We ran r2SCAN on Zn₄Ag₃Mg (Immm, orthorhombic) and found that its unscreened Drude ħω_p is 8.65 eV, its lowest unscreened intraband plasma energy over electric-field directions is 8.35 eV, its lowest plasmon frequency is 9.80 eV, its quasi-static Q_LSPR (−ε1/ε2) at 633 nm is 1.2, its solar absorptance of an opaque sample is 19 % and its luminous transmittance T_lum for a 10 nm thin film is 23 %. When Rh4Pd5Ge4 (I4/m) is calculated with r2SCAN, the unscreened Drude ħω_p is 3.27 eV, the lowest unscreened intraband plasma energy over electric-field directions is 2.95 eV, the lowest plasmon frequency is 16.11 eV, the quasi-static Q_LSPR (−ε1/ε2) at 633 nm is 0.05, the solar absorptance of an opaque sample is 41 % and the luminous transmittance T_lum for a 10 nm thin film is 25 %. When Sc2MgRh4Zn (R-3m) is calculated with r2SCAN, the unscreened Drude ħω_p is 5.19 eV, the lowest plasmon frequency is 12.21 eV, the quasi-static Q_LSPR (−ε1/ε2) at 633 nm is 0.36, the solar absorptance of an opaque sample is 41 %, the luminous transmittance T_lum for a 10 nm thin film is 31 % and the hyperbolic bandwidth is 0.00 eV. We ran r2SCAN on PdRh₄Mg₅ (P4/mmm, tetragonal) and found that its unscreened Drude ħω_p is 6.02 eV, its lowest unscreened intraband plasma energy over electric-field directions is 5.11 eV, its lowest plasmon frequency is 15.11 eV, its quasi-static Q_LSPR (−ε1/ε2) at 633 nm is 0.54, its solar absorptance of an opaque sample is 32 % and its luminous transmittance T_lum for a 10 nm thin film is 33 %. When ordered Sc₁.₅Al₀.₅N (P6₃/mmc, hexagonal) is calculated with r2SCAN, the unscreened Drude ħω_p is 3.95 eV, the lowest unscreened intraband plasma energy over electric-field directions is 1.36 eV, the lowest plasmon frequency is 13.42 eV, the quasi-static Q_LSPR (−ε1/ε2) at 633 nm is 0.04, the solar absorptance of an opaque sample is 50 % and the luminous transmittance T_lum for a 10 nm thin film is 42 %. We ran r2SCAN on InPd₅Ge (P4/mmm, tetragonal) and found that its unscreened Drude ħω_p is 5.30 eV, its lowest unscreened intraband plasma energy over electric-field directions is 5.19 eV, its quasi-static Q_LSPR (−ε1/ε2) at 633 nm is 0.41, its solar absorptance of an opaque sample is 37 %, its luminous transmittance T_lum for a 10 nm thin film is 22 % and its hyperbolic bandwidth is 0.00 eV. We ran r2SCAN on AuPtSc₂ (Amm2, orthorhombic) and found that its unscreened Drude ħω_p is 4.12 eV, its lowest unscreened intraband plasma energy over electric-field directions is 3.45 eV, its lowest plasmon frequency is 11.72 eV, its quasi-static Q_LSPR (−ε1/ε2) at 633 nm is 0.25, its solar absorptance of an opaque sample is 41 % and its luminous transmittance T_lum for a 10 nm thin film is 35 %. When PdLa₂Si₂ (C2/m, monoclinic) is calculated with r2SCAN, the unscreened Drude ħω_p is 1.75 eV, the lowest unscreened intraband plasma energy over electric-field directions is 1.35 eV, the lowest plasmon frequency is 13.40 eV, the solar absorptance of an opaque sample is 52 %, the luminous transmittance T_lum for a 10 nm thin film is 29 % and the hyperbolic bandwidth is 0.00 eV. We ran r2SCAN+rVV10 on Bi₄Pd₂Ba₃ (C2/m, monoclinic) and found that its unscreened Drude ħω_p is 2.69 eV, its lowest unscreened intraband plasma energy over electric-field directions is 1.72 eV, its lowest plasmon frequency is 9.81 eV, its solar absorptance of an opaque sample is 52 %, its luminous transmittance T_lum for a 10 nm thin film is 34 % and its hyperbolic bandwidth is 0.00 eV. When PdBa (Cmcm, orthorhombic) is calculated with r2SCAN, the unscreened Drude ħω_p is 1.68 eV, the lowest unscreened intraband plasma energy over electric-field directions is 1.42 eV, the lowest plasmon frequency is 5.86 eV, the solar absorptance of an opaque sample is 53 %, the luminous transmittance T_lum for a 10 nm thin film is 38 % and the hyperbolic bandwidth is 0.00 eV. When LaRu2SiP (I4mm) is calculated with r2SCAN, the unscreened Drude ħω_p is 4.03 eV, the lowest unscreened intraband plasma energy over electric-field directions is 3.28 eV, the lowest plasmon frequency is 16.01 eV, the solar absorptance of an opaque sample is 52 %, the luminous transmittance T_lum for a 10 nm thin film is 28 % and the hyperbolic bandwidth is 0.00 eV. We ran r2SCAN on Ga₄La₃Ge₄ (Immm, orthorhombic) and found that its unscreened Drude ħω_p is 3.94 eV, its lowest unscreened intraband plasma energy over electric-field directions is 3.67 eV, its lowest plasmon frequency is 13.61 eV, its quasi-static Q_LSPR (−ε1/ε2) at 633 nm is 0.33, its solar absorptance of an opaque sample is 37 % and its luminous transmittance T_lum for a 10 nm thin film is 24 %. We ran r2SCAN on Zr₂Sc₃YN₆ (C2/m, monoclinic) and found that its unscreened Drude ħω_p is 5.34 eV, its lowest unscreened intraband plasma energy over electric-field directions is 5.19 eV, its lowest plasmon frequency is 2.00 eV, its energy width of the transparent range above the plasmon is 0.73 eV, its quasi-static Q_LSPR (−ε1/ε2) at 633 nm is 0.55 and its solar absorptance of an opaque sample is 43 %. When SnHf (P2₁3, cubic) is calculated with r2SCAN, the unscreened Drude ħω_p is 3.31 eV, the lowest plasmon frequency is 16.04 eV, the solar absorptance of an opaque sample is 46 %, the luminous transmittance T_lum for a 10 nm thin film is 31 % and the avg. Im ε_inter for λ from 800 to 2500 nm is 40. We ran r2SCAN on Ta4Cu3 (P6/mmm) and found that its unscreened Drude ħω_p is 4.12 eV, its lowest unscreened intraband plasma energy over electric-field directions is 3.56 eV, its quasi-static Q_LSPR (−ε1/ε2) at 633 nm is 0.11, its solar absorptance of an opaque sample is 34 %, its luminous transmittance T_lum for a 10 nm thin film is 23 % and its avg. Im ε_inter for λ from 800 to 2500 nm is 60. When RhLaSb (P6₃/mmc, hexagonal) is calculated with r2SCAN+rVV10, the unscreened Drude ħω_p is 3.96 eV, the lowest unscreened intraband plasma energy over electric-field directions is 3.19 eV, the lowest plasmon frequency is 12.74 eV, the solar absorptance of an opaque sample is 49 %, the luminous transmittance T_lum for a 10 nm thin film is 38 % and the hyperbolic bandwidth is 0.00 eV.